First-principles data

Within r2SCAN, the rhenium osmium nitride Re2Os2N (P6_3/mmc, #194) is found to have a bulk modulus B_0 of 420 GPa.
Within HSE06+D3, Ag1 Bi1 O1 Se1 (P4/nmm, #129) is found to have a formation energy from the elements of -0.69 eV atom⁻¹.
Experiment gives Li2BaSi (Pmmn) a density of 2.95 g/cm³ (experimental). Within r2SCAN, Li2BaSi (Pmmn) is found to have a ρ_calc of 3.01 g/cm^3, an energy relative to the most stable decomposition products of -24 meV per atom, a cohesion energy of 2.81 eV atom⁻¹ and a density of states at the Fermi energy of 0.08 per eV per atom.
A two-dimensional (2D) nanosheet of In1 Sb1 Se1 Te2 (R3m, #160) (1 layer) was studied in PBE+D3(BJ), where its cleaving energy equals 0.45 J/m^2.